Computed values

According to r2SCAN+U+rVV10, monoclinic NaPbMnCl<sub>6</sub> (C2, no. 5) (remark: Some of its fitted couplings may be false, so none of these values can be relied on) has a Curie temperature of 40 K, a mean field temperature of 51 K, a Curie Weiss temperature of 51 K, a magnon bandwidth of 10 meV, a spin wave stiffness of 54 meV Å² and an exchange stiffness of 0.37 pJ/m.
According to r2SCAN, monoclinic CsCr<sub>5</sub>Se<sub>8</sub> (C2/m, no. 12) has a Curie temperature of 163 K, a mean field temperature of 309 K, a Curie Weiss temperature of 280 K and a magnon bandwidth of 86 meV.
At the r2SCAN level, ScCo4Si2 (P42/mnm) shows a Curie temperature of 709 K, a mean field temperature of 1140 K, a Curie Weiss temperature of 1140 K and a magnon bandwidth of 786 meV.
Experiment gives Rb2CrCl4 (I4/mmm) a Curie temperature of 57 K (K2NiF4 type, varies with sample preparation). Experiment gives Rb2CrCl4 (phase not stated) a Curie-Weiss temperature of 92 K. According to r2SCAN, tetragonal dirubidium chromium tetrachloride (I4/mmm, no. 139) has a Curie temperature of 279 K, a mean field temperature of 619 K and a Curie Weiss temperature of 619 K.